Simulation summary

1. Hf₄NbScSi₄ [P4/m, tetragonal]: r²SCAN shear modulus 101 GPa, Young's modulus 248 GPa, Poisson ratio 0.22, density 9.04 g/cm³, hydrostatic bulk modulus 148 GPa, universal anisotropy index 0.23
2. O₃SrZr [Imma, orthorhombic]: r²SCAN shear modulus 84 GPa, Young's modulus 215 GPa [measured: O3SrZr (perovskite, Pnma): Young's modulus 170 GPa]
3. Ge₂Ru₂Sc [I4/mmm, tetragonal]: GGA-PBEsol shear modulus 45 GPa, Young's modulus 123 GPa
4. PtRhZr₆ [I4/mmm, tetragonal]: r²SCAN shear modulus 51.6 GPa, Young's modulus 136 GPa, Poisson ratio 0.32, density 8.58 g/cm³, hydrostatic bulk modulus 121 GPa, universal anisotropy index 0.35